mullite-type Bi₂Fe₂Al₂O₉ / r2SCAN+U / electron band mass: 9.20 m0
FeAlO(PO₄) (P2₁/c) / r2SCAN+U shifted to the HSE06 gap / principal refractive index at 589 nm (27° from a): 1.61 / nb(589 nm): 1.63 / refractive index (589 nm, 35° from c): 1.64
strontium platinum tin germanide SrPtSnGe₂ (I4mm) / r2SCAN meta-GGA / average interband contribution to Im(ε) in the 800–2500 nm range: 26
La4SnSiTe2 (P2/m) / r2SCAN+rVV10 / N(EF): 0.13 per eV per atom
WS₂(0001) (P6₃/mmc) deposited on Nb₂O₅(100) (C2/c) / r2SCAN+rVV10 / separation work: 0.39 J m⁻² / shortest distance across the interface: 2.99 angstrom / interface dipole potential: -0.31 eV
Eu₄CmS₅ (I4/mmm) / r2SCAN meta-GGA / Cm magnetic moment: -6.70 Bohr magnetons
BiTa₂O₆F (Imma) / r2SCAN meta-GGA / electron band mass: 0.69 m0
Nb₃TeI₄Cl₃ (P3m1) / r2SCAN+rVV10 / B0: 24 GPa